orthorhombic intermetallic Hf6NbIr5 (space group #65) was studied in r2SCAN meta-GGA, where its mean Bader atomic volume of hafnium equals 12.9 Å3, its mean Bader atomic volume of niobium equals 18.2 Å3 and its mean Bader atomic volume of iridium equals 23.1 Å3.
triclinic Ni2SiO5 (space group #2) was studied in r²SCAN+U (remark: the magnetic order is undecided), where its largest site-resolved magnetic moment equals 1.16 μB, its magnetization equals 0.30 T and its lowest energy among non-FM spin configurations, referenced to FM equals 2 meV per magnetic atom.
Within HSEsol, rhombohedral BeGaNS (space group #160) is found to have a calculated Eg of 1.04 eV.
ML InSe on a Cu(110) electrode was studied in r²SCAN+rVV10, where its ideal work of separation (unrelaxed) equals 0.928 J/m^2, its monolayer–substrate separation equals 2.31 angstrom, its contact work function equals 4.48 eV and its change in vacuum level upon adsorption of the 2D material equals -0.170 eV.
Within r2SCAN meta-GGA, rhombohedral intermetallic PdPt2Au (space group #166) is found to have a ρλ along the worst axis of 9.75 ×10⁻¹⁶ Ω m² and a spin polarization of the current of 0.0 %.
cubic intermetallic Rh3Bi (space group #221) was studied in r2SCAN meta-GGA, where its mean Bader atomic volume of rhodium equals 15.7 Å3 and its mean Bader atomic volume of bismuth equals 16.8 Å3.
Within r2SCAN meta-GGA, cubic Sc4PS3 (space group #221) is found to have an interband contribution to ε2 at 0.5 eV of 13, an interband contribution to ε2 at 0.75 eV of 3.1, an interband contribution to ε2 at 1 eV of 2.0, an interband contribution to ε2 at 1.25 eV of 1.7, an interband contribution to ε2 at 1.5 eV of 1.7 and an interband contribution to ε2 at 2 eV of 1.7.
Within r2SCAN meta-GGA, ErAu (space group Cmcm) is found to have a real permittivity ε′ at 633 nm of -10 and an absorptive part ε2 of the complex permittivity for 633 nm light of 16.
Within r2SCAN meta-GGA, a HfZn2/H-terminated diamond(001) stack is found to have an interface energy E_int of 1.80 J/m^2.
Within r2SCAN meta-GGA, cubic intermetallic TiMoZn4 (space group #216) is found to have a mean Bader atomic volume of titanium of 11.2 Å3, a mean Bader atomic volume of molybdenum of 19.1 Å3 and a mean Bader atomic volume of zinc of 13.5 Å3.
triclinic copper vanadium oxide CuV6O15 (space group #2) was studied in HSE06 hybrid DFT, where its calculated Eg equals 0.51 eV.
Within r2SCAN meta-GGA, trigonal PbInIO6 (space group #149) is found to have a magnetic moment per atom of 0.00 μB per atom.
tetragonal intermetallic MgRhAuIn (space group #99) was studied in r2SCAN meta-GGA, where its L* value equals 80, its a* (CIELAB colour) equals 4, its CIELAB b* equals 14 and its CIELAB chroma C* equals 14.
Within r2SCAN meta-GGA, amorphous W70B18Nb12 (remark: a learned potential made the glass) is found to have a mass per unit volume of 15.9 g/cm³.
tetragonal MnTl2SnPo4 (space group #121) was studied in r²SCAN+rVV10 shifted to the HSE06 gap, where its calculated offset of the absorption onset above the band gap equals 0.42 eV, its energy at which direct absorption first reaches 10 per micrometre equals 1.36 eV, its coefficient of direct absorption for 589 nm light equals 33 per μm and its η_max of an ideal 0.5 μm thick solar cell (direct transitions only) equals 10.1 %.
Within r²SCAN+rVV10 with HSE06 band edges, a Zn-on-Se antisite defect in trigonal ordered Mg0.5Zn0.5Se (space group #156) (1a (0, 0, 0.62), allowed μi giving the lowest defect ΔHf) (remark: further charges may be stable) is found to have a charge-state +2 formation energy (EF at the VB maximum) of -0.21 eV, a charge-state +1 formation energy (EF at the VB maximum) of 1.23 eV, a charge-state 0 formation energy (EF at the VB maximum) of 3.08 eV, a charge-state -1 formation energy (EF at the VB maximum) of 5.47 eV and a charge-state -2 formation energy (EF at the VB maximum) of 8.49 eV.